Q: What does PBE0 give for a N–Si defect pair (NO–SiHf) in baddeleyite-type HfO2?
A: The binding energy Eb ((N_O-Si_Hf)^•• from N_O^•• + Si_Hf^×, > 0 is attractive) is 1.88 eV and the binding energy Eb ((N_O-Si_Hf)′ from N_O′ + Si_Hf^×, > 0 is attractive) is 0.51 eV.

Q: What does HSE06 give for a N–Si defect pair (NC–SiC) in 4H-SiC [#186]?
A: The binding energy Eb (Fermi energy at the valence band edge, > 0 is attractive) is -0.26 eV, the binding energy Eb (Fermi energy at mid-gap, > 0 is attractive) is 0.04 eV, the binding energy Eb (Fermi energy at the conduction band edge, > 0 is attractive) is 0.11 eV and the binding energy Eb (neutral pair from neutral constituents, > 0 is attractive) is 0.04 eV.

Task: estimate the HSE06 result for a Cl–Y defect pair (ClO–YZr) in monoclinic ZrO2.
Answer: binding energy Eb (Fermi energy at mid-gap, > 0 is attractive) 0.48 eV, binding energy Eb (Fermi energy at the conduction band edge, > 0 is attractive) 0.30 eV and binding energy Eb (neutral pair from neutral constituents, > 0 is attractive) 4.86 eV